Computed values

r2SCAN predicts that Nb2Sc2Li3C3 (space group P-3m1) has a volume of the unit cell of 164.1 Å³, a number of atoms in the cell of 10 and a volume per atom of 16.41 Å³.
HSE06 gives MgZn2SSe2 (space group I-4m2) a volume of the unit cell (12 atoms) of 276.5 Å³ and a volume per atom of 23.05 Å³.